Computed values

r2SCAN+rVV10 predicts that TlSe [Fm-3m] has a unit-cell volume of 212.7 Å³, a number of formula units Z of 4 and a volume per atom of 26.59 Å³.
GGA-PBEsol predicts that Zr10NbW [P-1] has a unit-cell volume (Z = 1) of 253.0 Å³.
r2SCAN+U predicts that Na2NpO3 [C2/m] has a unit-cell volume (Z = 4) of 341.5 Å³ and a volume per atom of 14.23 Å³.
LDA+U gives monteponite (CdO) a unit-cell volume of 99.27 Å³ and a number of formula units Z of 4.
GGA-PBE gives BaFe2P4 [Fddd] a unit-cell volume (Z = 8) of 978.3 Å³.
r²SCAN gives Zr5TiO6 [P-6] a unit-cell volume (Z = 1) of 149.1 Å³.
r²SCAN predicts that FeGe2 [I4/mcm] has a unit-cell volume of 171.8 Å³ and a number of atoms in the cell of 12.
PET-OMat-S (machine-learned potential) gives GaSiP [R3m] a unit-cell volume (hexagonal axes, 18 atoms) of 373.1 Å³.
r²SCAN gives Cd6STe5 [P-4m2] a unit-cell volume (12 atoms) of 401.1 Å³.
r2SCAN+U gives ZnNi2GeO5 [P21/m] a unit-cell volume (72 atoms) of 717.8 Å³.
HSE06 gives RbICl [Cm] a unit-cell volume of 568.7 Å³ and a number of formula units Z of 4.
optPBE-vdW predicts that Ti4RuAu [P4/mmm] has a unit-cell volume (Z = 1) of 98.17 Å³ and a volume per atom of 16.36 Å³.
AM05 predicts that BaYCu2Ga2 [P-3m1] has a unit-cell volume of 132.9 Å³ and a number of atoms in the cell of 6.
r²SCAN gives Ti2Fe3Ge [R-3m] a unit-cell volume (hexagonal axes) of 241.9 Å³, a number of formula units Z of 3 and a volume per atom of 13.44 Å³.
r²SCAN gives MgZnTh2N4 [Pmc21] a unit-cell volume of 221.1 Å³ and a number of formula units Z of 2.
r²SCAN predicts that Al2S3 [Fddd] has a unit-cell volume of 1433 Å³ and a number of formula units Z of 16.
GGA-PBEsol gives Mo6AlGe [Pm-3] a unit-cell volume (Z = 1) of 118.3 Å³.
LDA predicts that PdNiIn3 [P3m1] has a unit-cell volume of 89.11 Å³ and a number of atoms in the cell of 5.
GGA-PBEsol gives PuCl3 [P63/m] a unit-cell volume of 191.1 Å³ and a number of formula units Z of 2.
GGA-PBEsol predicts that TaNi4Al5 [P4/mmm] has a unit-cell volume (Z = 1) of 126.2 Å³.
GGA-PBEsol predicts that HfO2 [Pbca] has a unit-cell volume (24 atoms) of 307.6 Å³ and a volume per atom of 12.82 Å³.
r2SCAN0 gives Mg3CoMn6O16 [P3m1] (remark: not the ground state) a unit-cell volume of 259.0 Å³, a number of formula units Z of 1 and a volume per atom of 9.962 Å³.
LDA predicts that CsNaZn2P2 [P4mm] has a unit-cell volume of 135.6 Å³ and a number of atoms in the cell of 6.
r2SCAN+rVV10 predicts that LiCu2TaTe4 [P-42m] has a unit-cell volume of 224.2 Å³, a number of formula units Z of 1 and a volume per atom of 28.03 Å³.
GGA-PBEsol predicts that Ti4CrN4 [I4/m] has a unit-cell volume (18 atoms) of 176.6 Å³.
GGA-PBEsol gives Cd4HgS5 [P63mc] a unit-cell volume of 499.3 Å³ and a number of formula units Z of 2.
GGA-PBEsol gives Mg2PtO4 [Cmmm] a unit-cell volume of 154.8 Å³ and a number of formula units Z of 2.
MACE-MPA-0 (machine-learned potential) predicts that Sn3GeSi2N8 [Pm] has a unit-cell volume of 193.6 Å³, a number of atoms in the cell of 14 and a volume per atom of 13.83 Å³.
r²SCAN predicts that NbMnGaC [P-3m1] has a unit-cell volume (8 atoms) of 104.1 Å³.
r²SCAN predicts that Fe2TiO5 [Cmcm] has a unit-cell volume (Z = 4) of 362.9 Å³.
r²SCAN predicts that Sr3Al2O6 [I4/mmm] has a unit-cell volume (22 atoms) of 283.6 Å³.
SevenNet-l3i5 (machine-learned potential) predicts that PbZrO3 [Pnma] has a unit-cell volume (20 atoms) of 291.5 Å³.